Compound, Symmetry, Functional, E_hull [meV atom⁻¹], Atomisation energy per atom [eV per atom], Density of states at the Fermi energy [per eV per atom], Bare Sommerfeld coefficient [mJ/(mol K²)], ρ_calc [g/cc]
Ti2NbAl, Cmcm, r²SCAN, 0.0, 5.15, 0.70, 6.64, 5.34